Simulation summary

## Pb<sub>2</sub>B<sub>2</sub>O<sub>5</sub> (space group P1), substitutional nitrogen on the oxygen site, 1a site, fractional coordinates 0.3, 0.27, 0.84, growth limit where the defect forms most readily
r2SCAN with HSE06 band edges results
E<sub>f</sub>(q = +2, E<sub>F</sub> = E<sub>VBM</sub>): 1.18 eV
E<sub>f</sub>(q = +1, E<sub>F</sub> = E<sub>VBM</sub>): 1.67 eV
E<sub>f</sub>(q = 0, E<sub>F</sub> = E<sub>VBM</sub>): 2.84 eV
E<sub>f</sub>(q = -1, E<sub>F</sub> = E<sub>VBM</sub>): 4.52 eV

## sodalite-type Mg<sub>4</sub>P<sub>6</sub>N<sub>12</sub>S, substitutional oxygen on the nitrogen site, at the chemical potential limit most favorable to the defect
r2SCAN with HSE06 band edges results
E<sub>f</sub>(q = +1, E<sub>F</sub> = E<sub>VBM</sub>): -1.80 eV
E<sub>f</sub>(q = 0, E<sub>F</sub> = E<sub>VBM</sub>): 2.73 eV
E<sub>f</sub>(q = -1, E<sub>F</sub> = E<sub>VBM</sub>): 6.34 eV

## Mg5ZnO6 (space group C2/m), Li on Mg's site, site 4g at 0 0.33 0, in the growth that favours it most
r2SCAN with HSE06 band edges results
remark: further charges may be stable
E<sub>f</sub>(q = 0, E<sub>F</sub> = E<sub>VBM</sub>): 1.02 eV
E<sub>f</sub>(q = -1, E<sub>F</sub> = E<sub>VBM</sub>): 2.15 eV

## GaLiK<sub>2</sub>F<sub>6</sub> (space group Fm-3m), lithium vacancy, at the chemical potential limit most favorable to the defect
r2SCAN with HSE06 band edges results
remark: further charges may be stable
E<sub>f</sub>(q = +1, E<sub>F</sub> = E<sub>VBM</sub>): 1.86 eV
E<sub>f</sub>(q = 0, E<sub>F</sub> = E<sub>VBM</sub>): 1.09 eV
E<sub>f</sub>(q = -1, E<sub>F</sub> = E<sub>VBM</sub>): 3.53 eV

## MgSeO<sub>4</sub> (space group Cmcm), magnesium vacancy, μ<sub>i</sub> fixed by the host's decomposition phases
r2SCAN with HSE06 band edges results
E<sub>f</sub>(q = -1, E<sub>F</sub> = E<sub>VBM</sub>): 5.13 eV
E<sub>f</sub>(q = -2, E<sub>F</sub> = E<sub>VBM</sub>): 7.63 eV

## C-type Y<sub>2</sub>O<sub>3</sub>, silver interstitial, at the chemical potential limit most favorable to the defect
r2SCAN with HSE06 band edges results
E<sub>f</sub>(q = +3, E<sub>F</sub> = E<sub>VBM</sub>): -0.97 eV
E<sub>f</sub>(q = +2, E<sub>F</sub> = E<sub>VBM</sub>): -0.35 eV
E<sub>f</sub>(q = +1, E<sub>F</sub> = E<sub>VBM</sub>): 0.68 eV
E<sub>f</sub>(q = -1, E<sub>F</sub> = E<sub>VBM</sub>): 10.12 eV

## AlGa<sub>3</sub>N<sub>4</sub> (space group Cm), hydrogen interstitial, at the chemical potential limit most favorable to the defect
r2SCAN with HSE06 band edges results
E<sub>f</sub>(q = +1, E<sub>F</sub> = E<sub>VBM</sub>): 0.17 eV
E<sub>f</sub>(q = 0, E<sub>F</sub> = E<sub>VBM</sub>): 3.61 eV
E<sub>f</sub>(q = -1, E<sub>F</sub> = E<sub>VBM</sub>): 5.72 eV

## Ag<sub>2</sub>GeO<sub>3</sub> (space group P2<sub>1</sub>2<sub>1</sub>2<sub>1</sub>), silver self-interstitial, μ<sub>i</sub> fixed by the host's decomposition phases
r2SCAN with HSE06 band edges results
E<sub>f</sub>(q = 0, E<sub>F</sub> = E<sub>VBM</sub>): 1.63 eV

## Ca<sub>5</sub>Si<sub>2</sub>N<sub>6</sub> (space group C2/m), substitutional carbon on the nitrogen site, 4i site, fractional coordinates 0.36, 0, 0.07, growth regime where this defect forms most readily
r2SCAN with HSE06 band edges results
E<sub>f</sub>(q = +1, E<sub>F</sub> = E<sub>VBM</sub>): 0.95 eV
E<sub>f</sub>(q = 0, E<sub>F</sub> = E<sub>VBM</sub>): 1.29 eV
E<sub>f</sub>(q = -1, E<sub>F</sub> = E<sub>VBM</sub>): 2.78 eV

## InAlSb2 (space group I-42d), interstitial H, in the growth that favours it most
r2SCAN+rVV10 with HSE06 band edges results
E<sub>f</sub>(q = +1, E<sub>F</sub> = E<sub>VBM</sub>): 1.38 eV
E<sub>f</sub>(q = -1, E<sub>F</sub> = E<sub>VBM</sub>): 2.40 eV

## ThOSe (space group P4/nmm), selenium self-interstitial, at the chemical potential limit most favorable to the defect
r2SCAN with HSE06 band edges results
remark: further charges may be stable
E<sub>f</sub>(q = +2, E<sub>F</sub> = E<sub>VBM</sub>): 3.48 eV
E<sub>f</sub>(q = +1, E<sub>F</sub> = E<sub>VBM</sub>): 3.89 eV
E<sub>f</sub>(q = 0, E<sub>F</sub> = E<sub>VBM</sub>): 4.19 eV
E<sub>f</sub>(q = -1, E<sub>F</sub> = E<sub>VBM</sub>): 6.56 eV
E<sub>f</sub>(q = -2, E<sub>F</sub> = E<sub>VBM</sub>): 8.21 eV

## zinc-blende AlP (space group F-43m), N on P's site, in the growth that favours it most
r2SCAN with HSE06 band edges results
E<sub>f</sub>(q = 0, E<sub>F</sub> = E<sub>VBM</sub>): 1.71 eV
E<sub>f</sub>(q = -1, E<sub>F</sub> = E<sub>VBM</sub>): 4.67 eV